DFT results

ordered Sn0.125Si0.375Ge0.5 (space group P-43m) was studied in GGA-PBEsol, where its volume of the conventional unit cell (8 atoms) equals 182.8 Å³.